{"compound": "Sn3Ge3Si4", "space_group": "Imm2", "method": "PBEsol", "remark": "doubtful: it relaxed to a cell whose proportions differ from the given one's by over 8%", "conventional cell volume [Å³]": 495.9, "number of formula units Z": 2}
{"compound": "RbAu₃S₂", "space_group": "P3̄m1", "method": "HSE06", "unit cell volume (Z = 1) [Å³]": 185.7}